Calculated properties

r2SCAN meta-GGA gives beta-zinc pyrophosphate (space group C2/m) a magnetic moment per formula unit of 0.00 μB.